DFT results

CaNbVO6 in Cm, +3% shear strain between [010] and [100] | r²SCAN | average nearest-neighbor distance ⟨d<sub>NN</sub>⟩: 1.854 angstrom | minimum distance from Ca to its nearest neighbors: 2.315 angstrom | longest center-to-vertex distance in the Ca coordination polyhedron: 2.405 angstrom
barium strontium titanium selenide BaSrTiSe<sub>4</sub> in P2<sub>1</sub>/m, No. 11 | r²SCAN+rVV10 | E above hull: 19 meV per atom | atomization energy per atom: 4.77 eV/atom | mass density: 4.67 g/cm^3
Mg-Ni-Rh compound Mg<sub>4</sub>NiRh in P4/mmm, No. 123 | r²SCAN | Drude plasma energy ħΩ_p: 4.93 eV | v<sub>F</sub>,rms: 6.67 ×10⁵ m/s | ρ·λ: 15.0 ×10⁻¹⁶ Ω m² | lowest Drude plasma frequency: 4.72 eV | Drude plasma energy (maximum over directions): 5.34 eV | best-axis ρλ: 15.0 ×10⁻¹⁶ Ω m²
K<sub>2</sub>GeSe<sub>3</sub> in P-1, No. 2 | r²SCAN+rVV10 | mass density: 3.49 g/cm^3 | energy relative to the most stable decomposition products: -10 meV per atom | atomization energy per atom: 3.34 eV/atom; vs measured: density = 3.48 g/cm³ (triclinic, directly measured density)
La3Ti2TaO11 in Pmc21 | HSE | calculated direct band gap: 4.53 eV | calculated band gap in the presence of spin-orbit coupling: 4.41 eV | calculated direct band gap with SOC: 4.52 eV
Pt-Ag compound Pt<sub>7</sub>Ag<sub>4</sub> in C2/m, No. 12 | EAM (force field) | G<sub>VRH</sub>: 53.97 GPa | Young's modulus (Voigt–Reuss–Hill average): 148.6 GPa | Poisson's ratio (Hill): 0.377 | polycrystalline longitudinal sound velocity: 3.925 km s⁻¹ | polycrystalline transverse sound velocity: 1.744 km s⁻¹ | Debye temperature (elastic): 236.1 K
Ca-Mg-Zn compound Ca<sub>3</sub>MgZn<sub>3</sub> in Imm2, No. 44 | PET-OMAD-S (machine-learned potential) | formation energy: -0.17 eV/atom
zirconium iridium phosphide ZrIr<sub>5</sub>P in P4/mmm, No. 123 | r²SCAN | volume: 15.0 Å³/atom